With r²SCAN with HSE06 band edges, we obtain for a native oxygen interstitial in Li2PtI6O18 (#143) (in equilibrium with the host's decomposition products) a defect formation enthalpy with the Fermi energy at midgap of 1.60 eV. With r²SCAN+U, we obtain for Sr6CoRu2O12 (C2/m) a bulk modulus K of 125 GPa. With r2SCAN meta-GGA, we obtain for Ti4ScC4O(310) surface (#87) an E_vac − E_F of 3.60 eV. Calculations on Ir2SrO6 (#162) with r2SCAN meta-GGA yield a mean Sr on-site force constant of 88 N/m, a mean Ir on-site force constant of 648 N/m and a mean O on-site force constant of 218 N/m. With r2SCAN meta-GGA, we obtain for Bi2Ge3O9 (#176) a frequency of the strongest IR mode of 754 cm^-1, an absolute infrared intensity of the most intense band of 3110 km/mol, a total integrated IR intensity of 10760 km/mol and a maximum polar-mode LO frequency ω_LO of 909 cm^-1. Calculations on GaZnMg6 (#139) with r2SCAN meta-GGA yield a Zn 3d electron count per atom (filled states) of 10, a barycentre of the filled part of the Zn 3d band referenced to the Fermi energy of -7.66 eV, a Ga 4s electron count per atom (filled states) of 1.7, a barycentre of the filled part of the Ga 4s band referenced to the Fermi energy of -6.34 eV, a Ga 4p electron count per atom (filled states) of 3.7 and a barycentre of the filled part of the Ga 4p band referenced to the Fermi energy of -2.83 eV. With DFT (PBEsol), we obtain for Ta5PtC4 (P63/mmc) a shear modulus G of 141.3 GPa and a Young's modulus of 368 GPa. Calculations on Mn6P7O24 (#11) with r²SCAN+U yield a Mn 3d partial density of states at the Fermi level per eV per Mn atom of 0.52, a P 3p partial density of states at the Fermi level per eV per P atom of 0.007 and an O 2p partial density of states at the Fermi level per eV per O atom of 0.10. With r2SCAN meta-GGA, we obtain for Al3Ni12V (#123) a magnetic moment per atom of 0.11 μB/atom. With r²SCAN+rVV10 shifted to the HSE06 gap, we obtain for Li2NaICl6 (#1) a n_∞ of 1.93, a high-frequency dielectric constant ε_∞ of 3.74, a refractive index at 589 nm of 2.04, a long-wavelength Δn of 0.521, a birefringence at a wavelength of 589 nm of 0.653 and an Abbe number V_d of 11. Calculations on SnAlRu3Y (#187) with r2SCAN meta-GGA yield a cell length a of 5.582 Å and a c-axis lattice parameter of 4.034 Å. With r2SCAN meta-GGA, we obtain for BaYBO4 (P21/m) a stiffness matrix element C44 of 50.7 GPa, a stiffness matrix element C55 of 17.5 GPa, a stiffness matrix element C66 of 9.7 GPa, a stiffness matrix element C15 of -29.0 GPa, a stiffness matrix element C25 of -4.6 GPa and a stiffness matrix element C35 of 6.2 GPa. With r2SCAN meta-GGA, we obtain for Ba2CaAg2 (P4/mbm) a real part ε_1 of the complex permittivity for 633 nm light of -7.5 and an ε_2 at 633 nm of 7.6. With r²SCAN+U, we obtain for CaMnSbO6 (P-31c) an average vibrational frequency of the calcium atoms of 187 cm^-1, an average vibrational frequency of the manganese atoms of 290 cm^-1, an average vibrational frequency of the antimony atoms of 182 cm^-1 and an average vibrational frequency of the oxygen atoms of 429 cm^-1. Calculations on C8H6N4 (#2) with r²SCAN+rVV10 yield an electron effective mass m_n* (density of states) of 8.4 m_e, a N_c at 300 K of 6.2e+20 per cm³, a gap to the next-higher conduction band of 0.05 eV, an effective hole mass of 11 m_e, a m_dh* of 8.4 m_e and a VB effective density of states at 300 K of 6.1e+20 per cm³. With DFT (PBEsol), we obtain for MgHfCoGa (F-43m) a lowest ω_opt(Γ) (< 0 if imaginary) of 112.5 cm^-1. With r²SCAN+rVV10, we obtain for orpiment (As2S3) an average vibrational frequency of the arsenic atoms of 168 cm^-1 and an average vibrational frequency of the sulfur atoms of 236 cm^-1. With r²SCAN+SOC, we obtain for Sr6Br7Cl5 (#38) a r2SCAN-calculated gap including spin-orbit effects of 5.31 eV. Calculations on SnGa12In3 (#123) with r2SCAN meta-GGA yield an In 5s partial density of states at the Fermi level per eV per In atom of 0.10, an In 5p partial density of states at the Fermi level per eV per In atom of 0.26, a Ga 4s partial density of states at the Fermi level per eV per Ga atom of 0.10, a Ga 4p partial density of states at the Fermi level per eV per Ga atom of 0.29, a Sn 5s partial density of states at the Fermi level per eV per Sn atom of 0.099 and a Sn 5p partial density of states at the Fermi level per eV per Sn atom of 0.29. Calculations on Hg0.5Zn0.5S/Hg0.125Mg0.875S on ZnSe(001) with HSE06+SOC yield a conduction band offset (Hg0.125Mg0.875S relative to Hg0.5Zn0.5S) of 0.997 eV, a valence band offset (Hg0.5Zn0.5S relative to Hg0.125Mg0.875S) of 0.838 eV, a computed energy gap of Hg0.5Zn0.5S of 1.580 eV and a computed energy gap of Hg0.125Mg0.875S of 3.415 eV. With r²SCAN+rVV10, we obtain for rock salt SnTe(100) surface (outermost layer SnTe, subsurface SnTe) a surface energy per unit area of 0.34 J/m^2. Measurements on Mn2GeS4 (Pnma) find a density of 3.59 g/cm³ (orthorhombic, calculated from X-ray cell). Calculations on olivine Mn2GeS4 with r2SCAN meta-GGA yield a hull distance of 0.0 meV per atom, an E_coh of 3.98 eV per atom and a ρ_calc of 3.64 g/cm3. With r2SCAN meta-GGA, we obtain for FeBa3N3(10-11) surface (#176) (outermost layer Ba, subsurface Ba and N) an outward displacement of the outermost Ba atoms relative to the slab centre of -0.13 Å. With r²SCAN with HSE06 band edges, we obtain for lithium on the cadmium site in ZnCdMg2S4 (#121) (remark: further charges may be stable) a zero-phonon line for electron capture in charge state 0 of 2.59 eV, a reorganization energy for electron capture by the q = 0 defect of 0.68 eV, a mean phonon energy E_ph for capture of an electron by the 0 charge state of 30 meV, a lower-bound estimate of the Huang–Rhys parameter S for electron trapping in charge state 0 of 22.7, a classical NMP barrier (e⁻ capture, initial charge state 0) of 1.34 eV and a PL band maximum ħω_max for radiative capture of a CBM electron in charge state 0 of 1.91 eV.